First-principles data

crystal; space group; functional; result
Sn1 Te3; P4/nmm; MACE-MPA-0 (machine-learned potential); unit cell volume (Z = 2) 260.8 Å³
Ag1 Co3 Ni2; P-3m1; EAM (force field); unit cell volume (Z = 1) 73.81 Å³
As1 Co1 Fe1; F-43m; r2SCAN meta-GGA; "unit cell volume 165.6 Å³; number of formula units Z 4"
LiO; P-6m2; WC; unit cell volume (4 atoms) 33.68 Å³
In4 O7 V2; P-3m1; PBE+U; "unit cell volume 241.0 Å³; number of formula units Z 1; volume per atom 18.54 Å³"
C1 Cl1 N1; I4mm; r2SCAN+D3(BJ); "unit cell volume 140.3 Å³; number of formula units Z 2"
Ca2BiNbO6; I4/m; r2SCAN meta-GGA; "unit cell volume 281.8 Å³; number of formula units Z 2"
Mg2 Pb1 Sb4 Si1; I-4; HSE12; "unit cell volume 525.4 Å³; number of formula units Z 2"
Hg1 Mg3 Se3 Te1; Pm; PET-OMAD-S (machine-learned potential); "unit cell volume 226.4 Å³; number of atoms in the cell 8; volume per atom 28.29 Å³"
SnSi3; Imm2; PET-OMat-S (machine-learned potential); "unit cell volume 380.6 Å³; number of formula units Z 4"
Gd2 O7 Si1 Zn2; P-421m; PBE+U; "unit cell volume (Z = 2) 319.4 Å³; volume per atom 13.31 Å³"
Cs1 Ga1 H2; P21/m; r2SCAN meta-GGA; "unit cell volume 180.4 Å³; number of atoms in the cell 8"
C1 Cl2 La1 Y1; P3m1; HSE06+D3; "unit cell volume 114.5 Å³; number of formula units Z 1"
Cu4AgAu7; P-1; r2SCAN meta-GGA; "unit cell volume 188.0 Å³; number of atoms in the cell 12"
TiWO5; Amm2; PET-MAD-S 1.6 (machine-learned potential); "unit cell volume 180.3 Å³; number of atoms in the cell 14"
Mn3Sn2; R-3m; r2SCAN meta-GGA; "unit cell volume (hexagonal axes) 564.3 Å³; number of atoms in the cell 30"
strontium trisulfide; Aea2; HSEsol; unit cell volume (Z = 4) 387.0 Å³
MnP-type iron(III) phosphide; -; DFT (PBEsol); unit cell volume (Z = 4) 87.71 Å³
Ag1 Al8 Cu3; C222; DFT (PBEsol); "unit cell volume 364.4 Å³; number of formula units Z 2"
Cs4SnPbSb4; I222; DFT-LDA; "unit cell volume 892.1 Å³; number of atoms in the cell 20; volume per atom 44.60 Å³"
Mo1 Ta2; P4/mmm; HSE06 hybrid DFT; unit cell volume (6 atoms) 102.3 Å³
Mn1 N3 Sr3; P63/m; r2SCAN meta-GGA; "unit cell volume 266.1 Å³; number of formula units Z 2"
Ba2 Ga1 Te5 Ti1; Cmc21; r2SCAN+rVV10; "unit cell volume (Z = 4) 1208 Å³; volume per atom 33.55 Å³"
chromous orthosilicate; Fddd; optB88-vdW; unit cell volume (56 atoms) 613.8 Å³